DFT results

## ordered Sc$_{0.5}$In$_{0.5}$N [R3m, #160]
PET-OMAD-S (machine-learned potential) results
ΔH$_{f}$: -0.87 eV/atom

## RhI$_{2}$Cl [C2/m, #12]
r2SCAN+rVV10 results
magnetic moment per atom: 0.00 μB/atom

## SrNiTeO$_{6}$ [P312, #149], V$_{\mathrm{O}}^{0}$ center, oxygen chemical potential at its upper limit
r2SCAN+U results
defect formation enthalpy ΔH$_{f}$: 1.72 eV

## Li12Si2B3 [P6/mmm]
DFT (PBE) results
density ρ: 1.20 g/cm^3
decomposition energy (negative if stable): 83 meV atom⁻¹
cohesive energy (E$_{coh}$): 2.88 eV/atom
total density of states (TDOS) at E$_{F}$: 0.14 per eV per atom

## KNa$_{2}$Cu$_{3}$Sb$_{2}$ [R-3m, #166]
r2SCAN meta-GGA results
magnetic moment per atom: 0.00 μB/atom

## Sr$_{3}$UN$_{4}$ [Fmm2, #42]
Boltzmann equation in r2SCAN results
relative coherence contribution to the lattice thermal conductivity at 300 K (BTE, r2SCAN): 6 %
directionally averaged lattice thermal conductivity κ$_{L}$ at 300 K from the r2SCAN phonon BTE: 4.84 W/(m·K)
lattice thermal conductivity anisotropy κ$_{max}$/κ$_{min}$ at 300 K (r2SCAN): 1.6
lattice thermal conductivity along the least conductive direction at 300 K (r2SCAN): 3.80 W/(m·K)
mean relative phonon linewidth at 300 K (r2SCAN): 3.6 %

## KCaMn2O5 [P4/mmm]
r2SCAN meta-GGA results
calculated energy band gap: 0.08 eV

## α-SnO [P4/nmm], sheet, 2 layers
DFT-LDA results
cleaving energy: 0.57 J/m²

## In4P3As [P-43m]
GFN1-xTB (tight binding) results
V/N: 26.9 Å^3/atom

## La2UO6 [Immm]
r2SCAN meta-GGA results
ΔH$_{f}$: -3.67 eV/atom

## Pb$_{3}$TiO$_{6}$ [R3, #146]
r2SCAN meta-GGA results
calculated energy band gap: 1.73 eV

## h-BN [P63/mmc], -3% uniaxial strain along [11-20], other dimensions held
rev-vdW-DF2 results
calculated energy band gap: 3.60 eV
measured: unstrained BN (hexagonal (α-BN), P63/mmc): band gap 6.0 eV (approximate)

## SiC [P3m1, #156], +2% [1-100] uniaxial strain
Tersoff (force field) results
energy difference ΔE with respect to the unstrained lattice: 5.667 meV atom⁻¹
uniaxial stress (tension positive): 8.583 GPa

## ScNb$_{3}$C$_{4}$ [Pm-3m, #221]
r2SCAN meta-GGA results
transport spin polarisation P$_{t}$ (negative for minority spin): 0.0 %
ħω_p (minimum over directions): 5.77 eV
maximum plasma frequency over all directions: 5.77 eV
mean resistivity scaling figure of merit ρ$_{0λ}$: 10.7 10⁻¹⁶ Ω m²
ρλ along the best axis: 10.7 10⁻¹⁶ Ω m²
ρλ along the worst axis: 10.7 10⁻¹⁶ Ω m²

## ZrO(SO$_{4}$) [C2/c, #15]
a symmetry test for piezoelectricity results
(e$_{31}$,f²/ε)_max: 0.0 GPa
d$_{h}$: 0.0 pC/N
maximum shear-mode piezoelectric charge coefficient: 0.0 pC/N
maximum thickness-shear mode (TSM) coupling k²: 0.0 %

## C11b TaNi$_{2}$
r2SCAN meta-GGA results
phonon-limited resistivity along the most conductive direction at 300 K: 17.17 μΩ·cm
resistivity anisotropy ρ$_{max}$/ρ$_{min}$: 1.21
r2SCAN electron-phonon resistivity at 77 K in the Ziman approximation: 2.85 μΩ·cm
r2SCAN phonon-limited TCR at 300 K: 0.36 % per K
electron transport lifetime τ$_{tr}$ at 300 K (Drude model, r2SCAN): 14.7 fs
r2SCAN plasma frequency: 4.27 eV

## K$_{13}$Fe$_{4}$O$_{17}$ [I4, #79]
r2SCAN+U results
ΔH$_{f}$: -1.48 eV/atom

## In3AlP4 [P-43m], +2.4% biaxial strain in the (001) plane
r2SCAN meta-GGA results
low-frequency dielectric constant: 12.1

## strontium lanthanum nickel oxide (SrLaNi2O4) [I4/mmm], double counting: following, kelvin: 600
PBEsol+DMFT at 600 K results
magnetic-ion share of the DMFT DOS at the gap edge where that share is smaller (0 if gapless or if a wide band sets the gap): 0.0 %

## RaSi [Cmcm, #63]
r2SCAN meta-GGA results
density ρ: 6.20 g/cm^3
decomposition energy (negative if stable): 4 meV atom⁻¹
cohesive energy (E$_{coh}$): 3.41 eV/atom
total density of states (TDOS) at E$_{F}$: 0.26 per eV per atom

## MgMnTe$_{2}$ [P4/nmm, #129]
r2SCAN meta-GGA results
magnetic moment per atom: 0.00 μB/atom

## Bi4AuTe5S3 [R3m]
r2SCAN meta-GGA results
remark: the magnetic order is undecided
magnetic moment per atom: 0.08 μB/atom

## BAs doped to 10^18.1 cm⁻³ with beryllium and grown at 900 °C with the anion chemical potential a fraction 1 of the way from the anion-poor to the anion-rich limit
r2SCAN results
log10 p (cm^-3): 17.95
acceptor level measured from the valence-band edge: 0.0464 eV
solute supersaturation Δμ: -0.603 eV

## Pd$_{2}$In$_{3}$ [P-3m1, #164]
DFT (PBEsol) results
V/N: 19.6 Å^3/atom

## HfZrO4 [P-4m2]
r2SCAN meta-GGA results
density ρ: 8.25 g/cm^3
decomposition energy (negative if stable): 38 meV atom⁻¹
cohesive energy (E$_{coh}$): 7.64 eV/atom

## PbYCuSe$_{2}$S [Cmcm, #63]
r2SCAN meta-GGA results
ε$_{∞}$: 9.93
wavenumber of the lowest optical phonon at the Γ point: -7 cm⁻¹
maximum zone-center phonon frequency with LO-TO splitting: 293 cm⁻¹

## Fe2Co2Ir3Pd [R3m]
r2SCAN meta-GGA results
largest local moment: 3.31 Bohr magnetons
μ$_{0M}$: 1.55 T
modulus of the electron spin polarization P(E$_{F}$): 75 %
energy by which FM order is favored over the best competing order: 18 meV per magnetic atom

## Co$_{3}$NiAl$_{4}$ [Im-3m, #229]
MEAM (force field) results
V/N: 11.7 Å^3/atom

## CaAuAl [Pnma, #62]
r2SCAN meta-GGA results
density ρ: 6.88 g/cm^3
decomposition energy (negative if stable): -48 meV atom⁻¹
cohesive energy (E$_{coh}$): 3.78 eV/atom
total density of states (TDOS) at E$_{F}$: 0.34 per eV per atom

## Ba2CdI3Br3 [P31m]
HSE06 hybrid DFT results
calculated energy band gap: 3.00 eV

## Rh$_{2}$CoSn [I4/mmm, #139]
r2SCAN meta-GGA results
density ρ: 10.83 g/cm^3
decomposition energy (negative if stable): 15 meV atom⁻¹
cohesive energy (E$_{coh}$): 4.98 eV/atom
total density of states (TDOS) at E$_{F}$: 0.35 per eV per atom

## NiSi$_{2}$P$_{3}$ [Imm2, #44]
r2SCAN meta-GGA results
lowest principal value of ρ$_{e}$-ph at 300 K from the r2SCAN functional: 22.02 μΩ·cm
ratio of the largest to the smallest principal resistivity calculated with r2SCAN: 2.37
r2SCAN electron-phonon resistivity at 77 K in the Ziman approximation: 5.08 μΩ·cm
phonon-limited (1/ρ)(dρ/dT) at T = 300 K: 0.39 % per K
electron transport lifetime τ$_{tr}$ at 300 K (Drude model, r2SCAN): 20.6 fs
r2SCAN plasma frequency: 2.63 eV